Simulation summary

Pd9Ni2Au in P4/mmm, #123 by r2SCAN (remark: doubtful) → volume of the unit cell (Z = 1) 176.3 Å³, volume per atom 14.69 Å³
β-Po by HSE03 → unit cell volume (hexagonal axes, 3 atoms) 109.3 Å³, volume per atom 36.43 Å³
Sr2PtAl in R3m by MS-PBEl → unit cell volume (hexagonal axes) 415.3 Å³, number of formula units Z 3
In2Si2O7 in Fd-3m by HSE06 → volume of the unit cell 835.5 Å³, number of formula units Z 8
BAl3P2As2 in Pmm2, #25 by PBE → cell volume (8 atoms) 157.4 Å³
Ga3AsSb2 in I-4m2 by PBE → volume of the conventional unit cell (12 atoms) 339.8 Å³
Zr2CrPt in Cmmm, #65 by HSE06 (remark: doubtful) → volume of the unit cell (Z = 2) 149.4 Å³
AgAu3S2 in C2/m, #12 by PBE → conventional cell volume 553.5 Å³, number of atoms in the cell 24, volume per atom 23.06 Å³
VAu4 in C2/m by PET-OMat-S (machine-learned potential) → volume of the conventional unit cell 171.3 Å³, number of atoms in the cell 10
NbVW2 in P4/mmm, #123 by HSE06 → volume of the conventional unit cell (4 atoms) 61.92 Å³, volume per atom 15.48 Å³
ZrOsGe in P-62m, #189 by SevenNet-l3i5 (machine-learned potential) → unit cell volume (9 atoms) 152.2 Å³, volume per atom 16.91 Å³
WMo2Cr in Imm2, #44 by PBEsol → volume of the unit cell 115.5 Å³, number of formula units Z 2, volume per atom 14.43 Å³